Within MACE-MPA-0 (machine-learned potential), In3Al2P5 (space group I-4m2, tetragonal) is found to have a volume of the conventional unit cell of 482.0 Å³, a number of formula units Z of 2 and a volume per atom of 24.10 Å³.
Within r2SCAN meta-GGA, Bi2Ru2O7 (space group Fd-3m) is found to have a volume of the conventional unit cell of 1104 Å³ and a number of atoms in the cell of 88.
Within r2SCAN meta-GGA, TiAlC2 (space group P-6m2, hexagonal) is found to have a volume of the conventional unit cell of 46.96 Å³ and a number of atoms in the cell of 4.
SnGeS3 (space group P2_1/c, monoclinic) was studied in PBE0, where its volume of the conventional unit cell equals 564.6 Å³ and its number of atoms in the cell equals 20.
Within r2SCAN meta-GGA, KB3CN2 (space group Cmcm, orthorhombic) is found to have a volume of the conventional unit cell (Z = 4) of 364.3 Å³.
Hg2Pt2Ga (space group P4/mbm, tetragonal) was studied in DFT (PBEsol), where its volume of the conventional unit cell (10 atoms) equals 181.2 Å³.
LiLaTi2O6 (space group I-42m) was studied in RPBE, where its volume of the conventional unit cell (20 atoms) equals 235.0 Å³ and its volume per atom equals 11.75 Å³.
Within PBE+D3(BJ), TaWSe4 (space group P-6m2, hexagonal) is found to have a volume of the conventional unit cell (Z = 1) of 123.6 Å³ and a volume per atom of 20.60 Å³.
Within SevenNet-0 (machine-learned potential), K2SrPbSi2O7 (space group P3, trigonal) is found to have a volume of the conventional unit cell of 229.6 Å³ and a number of formula units Z of 1.
PbBi (space group Pm-3m) was studied in PET-MAD-S 1.6 (machine-learned potential), where its volume of the conventional unit cell (2 atoms) equals 63.15 Å³ and its volume per atom equals 31.57 Å³.
Within DFT (PBEsol), AgCuZnSiSe4 (space group I-4) is found to have a volume of the conventional unit cell of 353.5 Å³, a number of atoms in the cell of 16 and a volume per atom of 22.09 Å³.
SrCaSn2O6 (space group P4/mmm) was studied in DFT (PBEsol), where its volume of the conventional unit cell equals 132.2 Å³ and its number of formula units Z equals 1.
Within HSE06 hybrid DFT, BiHg2BeF7 (space group P1, triclinic) is found to have a volume of the conventional unit cell (11 atoms) of 179.0 Å³ and a volume per atom of 16.27 Å³.
Ca3Al2Si2 (space group Immm, orthorhombic) was studied in r2SCAN meta-GGA, where its volume of the conventional unit cell (14 atoms) equals 342.7 Å³ and its volume per atom equals 24.48 Å³.
W8Os2C7 (space group R-3m, rhombohedral) was studied in r2SCAN meta-GGA, where its volume of the conventional unit cell (hexagonal axes, 51 atoms) equals 567.6 Å³.
Within rev-vdW-DF2, Pt4Se3S5 (space group Pm, monoclinic) is found to have a volume of the conventional unit cell of 245.8 Å³ and a number of formula units Z of 1.